First-principles data

Q: What does DFT-r2SCAN give for Mg2Cr5C3 [R-3m] (no spin)?
A: The calculated density is 5.06 g/cm3, the atomisation energy per atom is 4.18 eV atom⁻¹ and the Fermi-level density of states is 0.922 per eV per atom.

Task: estimate the DFT-r2SCAN result for Nb6GeSb [Pm-3].
Answer: K0 182 GPa

Q: What does DFT-r2SCAN give for CaPtCd2 [Pnma]?
A: The ε′(633 nm) is -7.9 and the imaginary dielectric function ε2(633 nm) is 13.

Q: What does DFT-r2SCAN give for AgHg2InS4 [I-42m]?
A: The average volume per atom is 25 Å^3/atom.

Task: estimate the r2SCAN with HSE06 band edges result for La substituting for Ca in Ca(SCN)2 [C2/c] (remark: further charges may be stable).
Answer: (-1/+1) thermodynamic transition level above the valence band edge 3.41 eV and (-1/+1) thermodynamic transition level below the conduction band edge 1.19 eV

Task: estimate the MACE-MPA-0 (machine-learned potential) result for PtNi3Ge2 [P4mm].
Answer: formation energy -0.3 eV atom⁻¹

Task: estimate the DFT-r2SCAN result for BaMoON2 [C2221].
Answer: formation energy -1.5 eV atom⁻¹

Task: estimate the DFT-HSE06 result for AgFeS2 [I-4].
Answer: lowest optical-branch frequency at the BZ center (negative for an imaginary mode) 42.26 cm^-1

Q: What does r2SCAN + spin-orbit coupling give for RuSbP [Pmn21] (remark: The undoped crystal's own electrons and holes change the coefficient by 10 μV/K or more up to 10¹⁸ per cm³ at 300 K, up to 10²⁰ at 600 K and up to 10²⁰ at 900 K, and the second set's often at heavier doping and lower temperature too. Those values hang on the gap, and on giving electrons and holes the same relaxation time. r2SCAN usually makes a gap too narrow. HSE06 gives these bands a gap of 0.61 eV)?
A: The S_undoped(300 K) is -11 uV/K, the S_undoped(600 K) is -8 uV/K and the S_undoped(900 K) is -1 uV/K.

Task: estimate the r2SCAN+rVV10 result for Rb2TaSeCl5 [I4mm].
Answer: ab-plane hole mass 2.1 m0 and hole eff. mass (c direction) 0.91 m0

Q: What does DFT-r2SCAN give for YBiF6 [Fm-3m]?
A: The energy above the convex hull is 117 meV per atom, the atomisation energy per atom is 4.89 eV atom⁻¹, the calculated density is 3.90 g/cm3 and the formation energy per atom including spin-orbit coupling is -3.354 eV atom⁻¹.

Q: What does DFT-r2SCAN give for Zr6N2H [Pnnm]?
A: The formation energy is -1.0 eV atom⁻¹.

Q: What does DFT-r2SCAN give for Mg2ZnGa [P21/m]?
A: The optical absorption per unit volume of a small spherical particle in water between 400 and 700 nm is 7.3 μm²/μm³ and the optical absorption per unit volume of a small spherical particle in water between 700 and 1350 nm is 3.3 μm²/μm³.

Q: What does DFT-HSE06 give for P4O9 [R-3c]?
A: The calculated band gap Eg is 6.9 eV.

Q: What does DFT-r2SCAN give for NbN2F5 [Imm2]?
A: The Kurtz–Perry effective second-harmonic generation coefficient dKP is 0.40 pm/V, the d_max for E(2ω) ∥ E(ω) is 0.85 pm/V and the Miller coefficient is 0.319 pm/V.

Q: What does r2SCAN+U+rVV10 give for Li3MnBr6 [P21/c]?
A: The average volume per atom is 24 Å^3/atom.

Q: What does DFT-HSE06 give for LaCuMnSe3 [P21/m]?
A: The calculated minimum direct energy gap is 1.60 eV.

Q: What does DFT-r2SCAN give for Hf2GeSeS4 [R3m]?
A: The average volume per atom is 25 Å^3/atom.

Q: What does r2SCAN+rVV10 give for BaAu3Bi [C2/m]?
A: The average partial charge on barium by Bader partitioning is 1.38 e, the average partial charge on gold by Bader partitioning is -0.51 e and the average partial charge on bismuth by Bader partitioning is 0.15 e.

Task: estimate the r2SCAN+rVV10 result for WAs2Te2 [P3m1].
Answer: calculated density 7.54 g/cm3 and atomisation energy per atom 3.95 eV atom⁻¹

Q: What does PET-OMat-S (machine-learned potential) give for Ni3AuZn2 [P4/mmm]?
A: The GH is 33.24 GPa, the Hill-averaged Young's modulus is 92.97 GPa, the elastic stiffness c11 is 154.2 GPa, the elastic stiffness c12 is 151.7 GPa, the elastic stiffness c13 is 148.6 GPa and the elastic stiffness c33 is 170.6 GPa.

Q: What does r2SCAN with HSE06 band edges give for CuAlTeSe [Cc]?
A: The p-type pinning level above the valence band edge is -0.12 eV and the n-type doping limit below the CBM is 1.21 eV.

Task: estimate the DFT-r2SCAN result for MgIn2SiAs4 [I-42m].
Answer: calculated density 4.67 g/cm3, E_compound − E_competing phases 6 meV per atom and atomisation energy per atom 3.23 eV atom⁻¹

Task: estimate the DFT-r2SCAN result for LiMgVO4 [Cmcm].
Answer: specific isochoric heat capacity cv at T = 298 K 0.858 J g⁻¹ K⁻¹